Calculated properties

crystal, symmetry, theory, result
β-cuprous thiocyanate, #186, r²SCAN, cell volume V 135.7 Å³; number of atoms in the cell 8
InAl2As3, P3m1, PET-OMAD-S (machine-learned potential), cell volume V (Z = 1) 147.6 Å³
NaCl-type rubidium hydride, -, PBEsol, cell volume V (Z = 4) 208.2 Å³
ZnCdMg2SeS3, #6, OFR2, cell volume V (8 atoms) 183.2 Å³
ZrMn2B2C, Cmmm, PBE, cell volume V 120.2 Å³; number of atoms in the cell 12; volume per atom 10.02 Å³
Cu2Sb, P4/nmm, PET-OMAD-S (machine-learned potential), cell volume V 94.60 Å³; number of atoms in the cell 6; volume per atom 15.77 Å³
Sc2AlN3, P-3m1, r²SCAN, cell volume V (Z = 1) 62.02 Å³
SnAuIn, #216, HSEsol, cell volume V (Z = 4) 283.2 Å³
EuIn2, P63/mmc, r²SCAN, cell volume V (6 atoms) 169.0 Å³
InAlSb2, R3m, HSE06, "cell volume V (hexagonal axes, 12 atoms) 384.7 Å³"
Rh3Co2Ru3, #25, PET-OMat-S (machine-learned potential), cell volume V 105.5 Å³; number of atoms in the cell 8
Al4Se3S3, Cm, r2SCAN+D3(BJ), cell volume V (20 atoms) 422.8 Å³
HfLi2TeO6, #34, r2SCAN+rVV10, cell volume V 222.8 Å³; number of formula units Z 2
PHS2, #33, r²SCAN, cell volume V 343.2 Å³; number of formula units Z 4; volume per atom 21.45 Å³
Fe5V2Li5O12, #5, PBE+U, cell volume V 459.4 Å³; number of atoms in the cell 48
BiCa6O6, #139, rev-vdW-DF2, cell volume V (Z = 2) 399.6 Å³
Mg3LaN3, #162, r²SCAN, cell volume V 205.2 Å³; number of formula units Z 2; volume per atom 14.66 Å³
ZrCd2SiO6, #225, MACE-MPA-0 (machine-learned potential), cell volume V (Z = 4) 462.4 Å³
GaCoV2, #71, vdW-DF2, cell volume V 106.9 Å³; number of atoms in the cell 8
PbSnSSe, R-3m, PET-MAD-S 1.6 (machine-learned potential), cell volume V (hexagonal axes) 651.0 Å³; number of atoms in the cell 24
Ga3Sc2YN6, #5, PET-OMat-S (machine-learned potential), cell volume V 271.3 Å³; number of atoms in the cell 24; volume per atom 11.30 Å³
Li3Pt4Mn, #47, HSE06, cell volume V 111.5 Å³; number of formula units Z 1; volume per atom 13.94 Å³
Sr2GeO3, P-3, r²SCAN, cell volume V (Z = 2) 201.1 Å³
Zr8C4N, #166, HSE06, "cell volume V (hexagonal axes, 39 atoms) 609.5 Å³; volume per atom 15.63 Å³"